Computed values

| crystal | symmetry | functional | result |
|---|---|---|---|
| ZrNiAu | I4mm | DFT-r2SCAN | unit cell volume 99.30 Å³; number of formula units Z 2 |
| TaNb2W4Cr | #166 | HSE12s | unit-cell volume (hexagonal axes) 382.7 Å³; number of formula units Z 3; volume per atom 15.94 Å³ |